DFT results

formula & space group & system & method & mean binding energy of copper in the interstices [eV/atom] & volume expansion upon Cu insertion [%] \\
\hline
MgP$_4$ & P2$_1$/c, monoclinic & element: Cu & r2SCAN & -0.30 & 10.6 \\